Calculated properties

r²SCAN run on K2SrHfH8 [I-4] finished: volume of the unit cell (24 atoms) = 342.2 Å³
PET-OMat-S (machine-learned potential) run on TiGeO4 [Imm2] finished: volume of the unit cell = 197.2 Å³, number of formula units Z = 2, volume per atom = 16.43 Å³
CHGNet 0.3.0 (machine-learned potential) run on magnesium selenate [Cmcm] finished: volume of the unit cell = 306.0 Å³, number of atoms in the cell = 24
MACE-MPA-0 (machine-learned potential) run on YAlO2S [P4mm] finished: volume of the unit cell (5 atoms) = 73.74 Å³
optB88-vdW run on Ta5S2 [I4/mmm] finished: volume of the unit cell (Z = 2) = 243.2 Å³
PET-OMAD-S (machine-learned potential) run on chalcopyrite silver indium sulfide finished: volume of the unit cell = 382.3 Å³, number of atoms in the cell = 16
GGA-PBEsol run on Co2VGa [Fm-3m] finished: volume of the unit cell = 183.7 Å³, number of formula units Z = 4, volume per atom = 11.48 Å³
r2SCAN+SOC run on Rh3Si [I4/mcm] finished: volume of the unit cell (Z = 4) = 213.4 Å³